{"compound": "cubic Ba2KIO6", "space_group": "Fm-3m, cubic", "method": "AFQMC on the volume (with the RPA's size correction and r2SCAN's curve)", "volume from auxiliary-field quantum Monte Carlo [Å3/atom]": 15.81, "B_0 (AFQMC) [GPa]": 89}